LaPd5Si2 [Immm] | r2SCAN meta-GGA | R(450 nm) 50 % | R(550 nm) 56 % | R(633 nm) 58 % | R(650 nm) 58 %
Ca2YMg5 [I4/mmm] | r2SCAN meta-GGA | lightness (L*) 83 | colour parameter a* 1 | colour coordinate b* 4 | C*_ab 5
TiIrGa [P-62m, hexagonal] | r2SCAN meta-GGA | E_form -0.86 eV per atom
La4RuCu [C2/c, monoclinic] | r2SCAN meta-GGA | ħω_p (intraband, unscreened) 2.37 eV | lowest unscreened intraband plasma energy over electric-field directions 2.21 eV | energy of the lowest plasmon mode 10.28 eV | −Re(ε)/Im(ε) at a wavelength of 633 nm 0.28 | absorptance averaged over the solar spectrum in the opaque limit 37 % | visible light transmittance of a 10 nm film 23 %
Cr2Mn [Cmcm, orthorhombic], +0.8% isotropic strain within the (010) plane | DFT (PBEsol) (remark: without LO-TO splitting) | highest-frequency Γ mode without LO–TO splitting 332 cm⁻¹
a-Hf18.18Si18.18N18.18O45.45, Ga at the Si position | HSE06 hybrid DFT (remark: this method missed its lab check in oxides; a learned potential made the glass; only 3 of 6 sites gave a value) | SD of vertical charge transition level from E_VBM across defect sites (q: 0 → -1) 0.37 eV | SD of vertical charge transition level from E_VBM across defect sites (q: -3 → -2) 0.13 eV
CsRb2CaBr5 [Immm, orthorhombic] | r2SCAN+rVV10 | first-neighbor distance r(Ca–Br) 2.75 Å | first-neighbor distance r(Rb–Br) 3.36 Å | first-neighbor distance r(Cs–Br) 3.98 Å
Ba2CaB6O12 [R-3, rhombohedral], (0001) surface plane | r2SCAN meta-GGA | surface energy 0.48 J/m^2
AgAu4 [Immm, orthorhombic] | r2SCAN meta-GGA | calculated energy gap including spin-orbit interaction 0.00 eV
Sc3Mg2Zr2 [Cmmm, orthorhombic] | r2SCAN meta-GGA | Sc 3d PDOS at E_F (states/eV/Sc atom) 0.92 | Zr 4d PDOS at E_F (states/eV/Zr atom) 0.65
CsRbNpCl6 [P-31c, trigonal] | HSE06 hybrid DFT | calculated direct gap E_g^dir 3.61 eV
MgBe2S3 [Cc, monoclinic] | Boltzmann equation in r2SCAN+rVV10 | relative coherence contribution to the lattice thermal conductivity at 300 K (BTE, r2SCAN) 0.89 % | κ_L,max/κ_L,min at 300 K (r2SCAN, BTE) 1.14 | lattice thermal conductivity along the least conductive direction at 300 K (dispersion-corrected r2SCAN) 19.8 W/m-K | r2SCAN BTE mode-averaged phonon linewidth normalized by frequency at 300 K 0.68 % | direction-averaged lattice contribution to the thermal conductivity at 300 K from Boltzmann transport theory at the r2SCAN level 20.75 W/m-K
C2H9N2O5PTi [P2_1/c, monoclinic] | r2SCAN+U+rVV10 | energy above the convex hull 38 meV per atom | ρ 2.25 g cm⁻³
W2Ti3Hf2N7 [R3m] | PET-OMat-S (machine-learned potential) | V/N 10.4 A^3/atom
AlVMoO7 [Pnma, orthorhombic] | r2SCAN with spin–orbit coupling | SOC-induced valence-band spin splitting 0.00 meV | spin-splitting coefficient α_VB 0.00 eV Å | spin-splitting energy ΔE (CB) 0.00 meV | SOC-induced spin-splitting parameter α (conduction band) 0.00 eV Å
KI, Schottky pair, rock-salt | r2SCAN meta-GGA | formation energy at infinite separation (fully ionized defects) 2.01 eV
Cd2PdPuO6 [C2/m] | r2SCAN meta-GGA | energy offset ΔE to the next same-spin valence band 0.03 eV
Sr2CuNi2GaTe2O12 [P-1, triclinic] | r2SCAN+U | total magnetic moment per atom 0.00 μB/atom
LaPd6Zn [P4/mmm, tetragonal] | r2SCAN meta-GGA | density of states at the Fermi level 0.73 per eV per atom
LaRuRhP2 [I-4m2, tetragonal] | r2SCAN meta-GGA | second-order elastic constant C11 280 GPa | second-order elastic constant C12 114 GPa | second-order elastic constant C13 79.7 GPa | second-order elastic constant C33 144 GPa | second-order elastic constant C44 25.7 GPa | second-order elastic constant C66 134 GPa
Sr2Bi2O5 [P2_1/m, monoclinic], N at the O position, crystallographic site 2e at (0.52, 0.25, 0.75), synthesis conditions most favoring the defect | r2SCAN with HSE06 band edges | charge-state +3 formation energy (E_F at the VB maximum) 1.38 eV | charge-state +2 formation energy (E_F at the VB maximum) 1.49 eV | charge-state 0 formation energy (E_F at the VB maximum) 3.22 eV | charge-state -1 formation energy (E_F at the VB maximum) 4.56 eV
TiZnSb [P4/nmm, tetragonal] | r2SCAN meta-GGA | ρλ product along the least favorable axis 30.3 ×10⁻¹⁶ Ω m² | transport spin polarisation -15 %
Na2AgCuF6 [P21/c] | r2SCAN shifted to the HSE06 gap | calculated onset energy in excess of the band gap E_g 0.07 eV | direct absorption edge (α = 10 μm⁻¹) 1.37 eV | α_dir(589 nm) 51 per μm | ideal solar cell efficiency η (thickness L = 0.5 μm, direct absorption) 31.1 %
Nb2PtSe2S4 [C2/m] | r2SCAN+rVV10 (remark: metallic, and in good metals electrons carry most of the heat) | Pugh's ratio B/G 1.74 | longitudinal speed of sound 3.62 km/s | shear sound velocity 2.06 km/s | mean sound velocity v_m 2.29 km/s | θ_Debye 250 K | minimum lattice contribution to the thermal conductivity 0.58 W/m-K